Task: estimate the PET-OMat-S (machine-learned potential) result for orthorhombic VNbS4 (Cmmm).
Answer: unit cell volume 231.9 Å³ and number of atoms in the cell 12

Q: What does r²SCANh give for monoclinic Ba2BiTaO6?
A: The unit cell volume is 313.4 Å³, the number of formula units Z is 2 and the volume per atom is 15.67 Å³.

Q: What does MACE-MPA-0 (machine-learned potential) give for BaAl2ZrO6 (R32)?
A: The volume of the conventional unit cell (hexagonal axes, Z = 3) is 337.3 Å³ and the volume per atom is 11.24 Å³.

Q: What does r²SCAN give for Lu2ScIr3 (P4/mmm)?
A: The unit cell volume is 107.3 Å³ and the number of formula units Z is 1.

Task: estimate the HSE result for NaAgGa2Se4 (I-4).
Answer: unit cell volume (16 atoms) 416.0 Å³ and volume per atom 26.00 Å³

Q: What does PET-OMAD-S (machine-learned potential) give for orthorhombic MgHg2Se3 (Cmc21)?
A: The unit cell volume (Z = 4) is 668.2 Å³ and the volume per atom is 27.84 Å³.

Q: What does r²SCAN give for cubic Tl2Si2O5 (Fm-3m)?
A: The unit cell volume is 2998 Å³ and the number of atoms in the cell is 144.

Task: estimate the r²SCAN result for K3AgTe (P63/m).
Answer: unit cell volume (Z = 2) 395.9 Å³